tetragonal NbGeP (P4/nmm, #129); r2SCAN; lowest ω_opt(Γ) (< 0 if imaginary): 106.1 cm^-1
Hf3CO2 (Immm), +2% biaxial strain in the (001) plane; CHGNet 0.3.0 (machine-learned potential); lowest ω_opt(Γ) (< 0 if imaginary): -142.1 cm^-1
rhombohedral Ba2Mg3In intermetallic (R-3m, #166); SevenNet-0 (machine-learned potential); lowest ω_opt(Γ) (< 0 if imaginary): 30.30 cm^-1
InGaPAs (P3m1), +0.8% biaxial strain in the (10-10) plane; PBEsol; lowest ω_opt(Γ) (< 0 if imaginary): 33.36 cm^-1
tetragonal ordered Sc0.2Ga0.8N (I4/m, #87); HSE06; lowest ω_opt(Γ) (< 0 if imaginary): 63.56 cm^-1
orthorhombic SrCaCdAsSb (Cmc21, #36); MACE-MPA-0 (machine-learned potential); lowest ω_opt(Γ) (< 0 if imaginary): 43.80 cm^-1
orthorhombic Ta2IrCo5 intermetallic (Amm2, #38); PET-OMat-S (machine-learned potential); lowest ω_opt(Γ) (< 0 if imaginary): 84.55 cm^-1
orthorhombic W2RuNi intermetallic (Pmm2, #25); PBEsol; lowest ω_opt(Γ) (< 0 if imaginary): 82.57 cm^-1
Ga4B3P7 (R3m); r2SCAN; lowest ω_opt(Γ) (< 0 if imaginary): 59.28 cm^-1; direction-averaged lattice contribution to the thermal conductivity at 300 K: 32.99 W/(m K); κL (⊥ c, 300 K): 35.18 W/(m K); κph ∥ c at 300 K: 28.61 W/(m K); directionally averaged lattice thermal conductivity at 300 K without isotope scattering: 35.08 W/(m K)
rhombohedral NiB4 (nickel boride) (R-3m, #166), under biaxial strain of -1% in the (0001) plane; r2SCAN; lowest ω_opt(Γ) (< 0 if imaginary): 290.5 cm^-1
Cs6RbKAg4P4 (Cm); PET-OMAD-S (machine-learned potential); lowest ω_opt(Γ) (< 0 if imaginary): 38.54 cm^-1
tetragonal In2AlP2As (I-4m2, #119), under biaxial strain of +0.8% in the (001) plane; PBEsol; lowest ω_opt(Γ) (< 0 if imaginary): 57.25 cm^-1; direction-averaged lattice contribution to the thermal conductivity at 300 K: 18.84 W/(m K); κL (⊥ c, 300 K): 21.95 W/(m K); directionally averaged lattice thermal conductivity at 300 K without isotope scattering: 18.87 W/(m K)